Computed values

compound & symmetry & functional & unit-cell volume [Å³] & number of formula units Z \\
\hline
NaBiNi2O6 & P312, no. 149 & r²SCAN & 132.9 & 1 \\